DFT results

* La₃ScO₆ (R-3), point defect Cᵢ: r2SCAN, against HSE06's band edges donor transition level below the conduction band minimum 2.46 eV, acceptor ionization energy 3.77 eV, deepest defect transition level, from the nearer of the VBM and CBM 2.54 eV
* nine-layer rhombohedral BaRuO₃, point defect As_{Ru} (site 2 of 2), 1 in every 6 substituted: DFT-PBEsol energy of substitution -0.02 eV